| Compound | Symmetry | Functional | Result |
|---|---|---|---|
| KYGeS3 | P21/m | r2SCAN+rVV10 | unit cell volume 315.6 Å³; number of formula units Z 2 |
| CaMo2O4 | #63 | r2SCAN+D3(BJ) | cell volume V 312.8 Å³; number of formula units Z 4 |
| BaAl2O4 (barium aluminum oxide) | #1 | r²SCAN | volume of the conventional unit cell (28 atoms) 412.2 Å³; volume per atom 14.72 Å³ |
| AgScInAl | #47 | PET-OMAD-S (machine-learned potential) | volume of the unit cell (Z = 1) 75.42 Å³ |
| PtAl4 | Ccce | PET-OMat-S (machine-learned potential) | volume of the conventional unit cell (20 atoms) 356.9 Å³ |
| Ga6As5Sb | #8 | HSE | conventional cell volume 579.1 Å³; number of atoms in the cell 24 |
| Ga2AlBAs4 | #156 | r²SCAN | volume of the conventional unit cell 164.3 Å³; number of atoms in the cell 8 |
| Sc6Sn2C | Fm-3m | LAK | conventional cell volume (Z = 4) 767.8 Å³; volume per atom 21.33 Å³ |